Simulation summary

Cu5PO4Te [P4/nmm] by AM05 → unit cell volume (22 atoms) 284.6 Å³
Y2PdGa [#11] by r²SCAN → unit cell volume (Z = 2) 184.6 Å³